With r2SCAN+rVV10, we obtain for PaCl$_{4}$F (I4/m, #87) a cell volume V of 332.8 Å³, a number of formula units Z of 2 and a volume per atom of 27.73 Å³.
With DFT (r2SCAN), we obtain for Bi2HgO6 (P42/mnm) a conventional cell volume (Z = 2) of 256.5 Å³ and a volume per atom of 14.25 Å³.
Calculations on Ni$_{6}$Ge$_{2}$Si (P$\bar{6}$2m, #189) with MACE-MPA-0 (machine-learned potential) yield a conventional cell volume of 104.6 Å³, a number of formula units Z of 1 and a volume per atom of 11.62 Å³.
Calculations on CoAg (R-3m) with DFT (PBE) yield a unit cell volume (hexagonal axes) of 87.32 Å³, a number of formula units Z of 3 and a volume per atom of 14.55 Å³.
With DFT-LDA, we obtain for Ga4PAsSb2 (Ama2) a volume of the unit cell of 771.9 Å³ and a number of atoms in the cell of 32.
Calculations on Sr$_{2}$CaMgCl$_{8}$ (Cmmm, #65) with DFT (r2SCAN) yield a volume of the conventional unit cell of 697.6 Å³ and a number of atoms in the cell of 24.
Calculations on GaV$_{3}$Mo$_{16}$S$_{32}$ (P$\bar{4}$3m, #215) with DFT (r2SCAN) yield a unit-cell volume of 944.3 Å³, a number of atoms in the cell of 52 and a volume per atom of 18.16 Å³.
With MACE-MPA-0 (machine-learned potential), we obtain for Ga3P2As (P3m1) a volume of the conventional unit cell of 130.6 Å³ and a number of formula units Z of 1.
Calculations on Mg$_{2}$ScPaN$_{4}$ (P2/m, #10) with DFT (r2SCAN) yield a volume of the conventional unit cell (Z = 1) of 98.64 Å³.
With DFT (PBEsol), we obtain for VTi3Si8 (Pmm2) a cell volume (12 atoms) of 163.1 Å³ and a volume per atom of 13.59 Å³.
With MS2, we obtain for NaCl-type HfC a conventional cell volume of 98.10 Å³, a number of atoms in the cell of 8 and a volume per atom of 12.26 Å³.
Calculations on SrN (C2/m, #12) with DFT (r2SCAN) yield a unit cell volume of 343.4 Å³ and a number of formula units Z of 8.
With optB88-vdW, we obtain for TiNbV2N4 (P3m1) a volume of the conventional unit cell (8 atoms) of 88.81 Å³.
Calculations on Sn$_{2}$AsI (R$\bar{3}$m, #166) with PET-OMAD-S (machine-learned potential) yield a cell volume V (hexagonal axes, 12 atoms) of 353.7 Å³ and a volume per atom of 29.48 Å³.
With BLYP, we obtain for LiOH (R3m, #160) a unit-cell volume (hexagonal axes) of 72.92 Å³ and a number of atoms in the cell of 9.
With DFT (PBEsol), we obtain for Cs$_{3}$RbNa$_{2}$As$_{2}$ (P3m1, #156) a unit cell volume of 303.6 Å³, a number of formula units Z of 1 and a volume per atom of 37.95 Å³.